Compound & Space group & Method & Calculated band gap of the junction material with spin-orbit coupling [eV] \\
\hline
orthorhombic silicon diphosphide & Pbam, #55 & HSE06 with spin-orbit coupling, on the junction's k-mesh & 1.88 \\
copper zinc indium sulfide CuZn3InS5 & P1, #1 & HSE06 with spin-orbit coupling, on the junction's k-mesh & 2.18 \\